DFT results

cubic cobalt chloride CoCl2 (I-43m, #217) by r2SCAN+U+rVV10 → formation energy -1.0 eV per atom [measured: CoCl2 (hexagonal, R-3m): formation enthalpy = -312.5 kJ/mol (298 K)]
monoclinic MnIn15Te8S16 (Cm, #8) by PBEsol → formation energy -0.4 eV per atom